Computed values

HSE06 run on Cu₂NbZr₃ (space group P4/mmm), neutral niobium vacancy, 24-atom cell finished: DOS within ~0.4 eV of E_F = 0.918 states/eV per atom
r2SCAN run on Ga₂CdPt₂ (space group P3̄m1) finished: min. optical phonon freq. at Γ (imag. as negative) = 77.24 cm^-1
r2SCAN run on Rb2PbTe2 (space group Ibam) finished: directionally averaged hole effective mass (harmonic mean) = 1.638 m_0
r²SCAN+rVV10 run on VLiP₂Se₆ (space group C2) finished: conduction-band effective mass = 2.90 m_0
r2SCAN run on NiVLaP₂ (space group I4̄m2) finished: n(La 5d) per atom summed over filled states = 2.1, n(La 4f) per atom summed over filled states = 0.2, occupied La 4f band centre relative to E_F = -1.92 eV, n(V 3d) per atom summed over filled states = 4.0, occupied V 3d band centre relative to E_F = -2.15 eV, n(Ni 3d) per atom summed over filled states = 8.9
r²SCAN+U run on NaUO₅P (space group C2/c) finished: magnitude of the U spin magnetic moment with spin-orbit coupling = 1.55 μB
r2SCAN run on Co₃SrSi₇ (space group R3̄c) finished: Drude plasma energy ħΩ_p = 2.49 eV, root-mean-square Fermi velocity = 3.67 ×10⁵ m/s, ρ_0λ product = 30.3 ×10⁻¹⁶ Ω m², minimum plasma frequency = 1.90 eV, maximum plasma frequency = 2.74 eV, ρλ along the most favorable axis = 25.1 ×10⁻¹⁶ Ω m²
HSE06 run on VInZnCl₆ (space group C2) finished: magnitude of the largest V magnetic moment within atomic spheres = 1.75 μB